First-principles data

DFT-HSE06 run on Rb2NaFeBr6 (Immm), spins up-up-down finished: highest spin magnetic moment among all atomic sites = 4.012 μB, total energy with respect to the ferromagnetically initialised state = -8.867 meV per Fe atom
r2SCANh run on CaHgTi2O6 (Cmcm) finished: V/N = 11.1 Å³ per atom
DFT-r2SCAN run on Sc4Ti2C3S3 (C2/c) finished: V/N = 14.3 Å³ per atom
HSE06 + spin-orbit coupling run on cesium aluminum chloride (CsAlCl4) (Pnma), holes in the valence band (remark: The holes are so heavy that they may hop rather than move in bands, which the calculation assumes) finished: peak relaxation-time-normalized power factor at 300 K = 7.4 ×10¹⁰ W/(m K² s), peak relaxation-time-normalized power factor at 600 K = 8.6 ×10¹⁰ W/(m K² s), peak relaxation-time-normalized power factor at 900 K = 9.2 ×10¹⁰ W/(m K² s)
r2SCAN + spin-orbit coupling run on InSe2 (C2/m) (remark: The undoped crystal's own electrons and holes change the coefficient by 10 μV/K or more up to 10¹⁸ per cm³ at 600 K and up to 10¹⁹ at 900 K, and the second set's often at heavier doping and lower temperature too. Those values, of which some even have their sign reversed, hang on the gap, and on giving electrons and holes the same relaxation time. r2SCAN usually makes a gap too narrow. HSE06 gives these bands a gap of 0.87 eV) finished: S (undoped, 300 K) = -384 μV/K, S (undoped, 600 K) = -181 μV/K, S (undoped, 900 K) = -106 μV/K
r2SCAN + spin-orbit coupling run on WCoIr2 (Amm2) finished: orbital magnetic moment of cobalt with spins along c = 0.062 μB
r2SCAN+rVV10 run on Mg3GeTe4 (I-42m) finished: V/N = 34.4 Å³ per atom
DFT-r2SCAN run on La2AuZn4Al3 (P-4m2) finished: n(La 5d) per atom summed over filled states = 2.5, centre of gravity of the occupied La 5d states with respect to the Fermi energy = -2.02 eV, n(La 4f) per atom summed over filled states = 0.1, centre of gravity of the occupied La 4f states with respect to the Fermi energy = -1.54 eV, n(Au 5d) per atom summed over filled states = 9.6, centre of gravity of the occupied Au 5d states with respect to the Fermi energy = -4.75 eV
DFT-PBEsol run on Na5LiB6O12 (C2), compare: mixture finished: PBEsol equilibrium volume = 8.30 Å³ per atom, formation energy calculated with the PBEsol functional = -2.271 eV atom⁻¹
HSE06 + spin-orbit coupling run on SrYSi4N7 (P6_3mc), mobile electrons finished: peak relaxation-time-normalized power factor at 300 K = 6.2 ×10¹⁰ W/(m K² s), peak relaxation-time-normalized power factor at 600 K = 20 ×10¹⁰ W/(m K² s), peak relaxation-time-normalized power factor at 900 K = 39 ×10¹⁰ W/(m K² s)
DFT-r2SCAN run on La2PdPt3Si4 (P-4m2) finished: plasma frequency ωp = 4.36 eV, root mean square (RMS) electron velocity on the Fermi surface = 5.17 ×10⁵ m/s, figure of merit ρ0λ = 14.2 ×10⁻¹⁶ Ω m², minimum plasma energy ħω_p = 2.36 eV, largest principal plasma frequency = 5.08 eV, resistivity–mean free path product along the best axis = 10.7 ×10⁻¹⁶ Ω m²
r2SCAN + spin-orbit coupling run on AgHg2AlTe4 (I-42m), holes in the valence band (remark: The undoped crystal's own electrons and holes change the coefficient by 10 μV/K or more up to 10¹⁸ per cm³ at 600 K and up to 10¹⁹ at 900 K, and the second set's often at heavier doping and lower temperature too. Those values, of which some even have their sign reversed, hang on the gap, and on giving electrons and holes the same relaxation time. r2SCAN usually makes a gap too narrow. HSE06 gives these bands a gap of 0.74 eV) finished: Seebeck coefficient S at T = 600 K and doping concentration 1e+18 cm⁻³ = 230 μV/K, Seebeck coefficient S at T = 600 K and doping concentration 1e+19 cm⁻³ = 370 μV/K, Seebeck coefficient S at T = 600 K and doping concentration 1e+20 cm⁻³ = 191 μV/K, Seebeck coefficient S at T = 600 K and doping concentration 1e+21 cm⁻³ = 68 μV/K